Simulation summary

- cobalt titanate (R-3): r²SCAN+U cell volume V (hexagonal axes) 310.5 Å³, number of atoms in the cell 30
- PaON (F-43m): r²SCAN+rVV10 cell volume V (12 atoms) 156.4 Å³, volume per atom 13.03 Å³
- MgHgMo<sub>2</sub>N<sub>4</sub> (P-3m1): PBEsol cell volume V 91.52 Å³, number of formula units Z 1, volume per atom 11.44 Å³
- CsLaSTe (R3m): PET-MAD-S 1.6 (machine-learned potential) cell volume V (hexagonal axes) 448.7 Å³, number of atoms in the cell 12, volume per atom 37.39 Å³